First-principles data

crystal, symmetry, theory, result
ScHfZnSn, P4mm, GGA-PBEsol, elastic stiffness coefficient c13 74.61 GPa; elastic stiffness coefficient c33 130.9 GPa; elastic stiffness coefficient c44 42.96 GPa; isotropically averaged Drude plasma energy 3.917 eV; in-plane Drude plasma frequency 4.270 eV; intraband plasma frequency ωp (E ∥ c) 3.094 eV
AlBPSb, P3m1, GGA-PBEsol, elastic stiffness coefficient c13 33.24 GPa; elastic stiffness coefficient c33 224.8 GPa; elastic stiffness coefficient c44 41.67 GPa; polycrystalline Poisson's ratio ν (Hill average) 0.234; HV (empirical estimate) 8.864 GPa; polycrystalline longitudinal elastic wave velocity vl 6.418 km s⁻¹
TaAu2, P6/mmm, GGA-PBEsol, elastic stiffness coefficient c13 114.6 GPa; elastic stiffness coefficient c33 420.3 GPa; elastic stiffness coefficient c44 41.10 GPa; polycrystalline Poisson's ratio ν (Hill average) 0.352; polycrystalline longitudinal elastic wave velocity vl 4.064 km s⁻¹; polycrystalline transverse sound velocity 1.943 km s⁻¹
GaBN2, P-4m2, optB88-vdW, elastic stiffness coefficient c13 154.2 GPa; elastic stiffness coefficient c33 467.8 GPa; elastic stiffness coefficient c44 200.2 GPa; polycrystalline Poisson's ratio ν (Hill average) 0.213; HV (empirical estimate) 25.84 GPa; polycrystalline longitudinal elastic wave velocity vl 9.513 km s⁻¹
InAlPBi, P3m1, r2SCAN meta-GGA, elastic stiffness coefficient c13 30.64 GPa; elastic stiffness coefficient c33 111.5 GPa; elastic stiffness coefficient c44 17.94 GPa; polycrystalline Poisson's ratio ν (Hill average) 0.318; polycrystalline longitudinal elastic wave velocity vl 3.769 km s⁻¹; polycrystalline transverse sound velocity 1.947 km s⁻¹
KAuF6, R-3, GGA-PBEsol, elastic stiffness coefficient c13 7.74 GPa; elastic stiffness coefficient c33 35.18 GPa; elastic stiffness coefficient c44 6.42 GPa; polycrystalline Poisson's ratio ν (Hill average) 0.284; polycrystalline longitudinal elastic wave velocity vl 2.230 km s⁻¹; polycrystalline transverse sound velocity 1.224 km s⁻¹
HfSiC2, P63mc, r2SCAN meta-GGA, elastic stiffness coefficient c13 124.8 GPa; elastic stiffness coefficient c33 282.4 GPa; elastic stiffness coefficient c44 38.54 GPa; polycrystalline Poisson's ratio ν (Hill average) 0.335; polycrystalline longitudinal elastic wave velocity vl 5.984 km s⁻¹; polycrystalline transverse sound velocity 2.978 km s⁻¹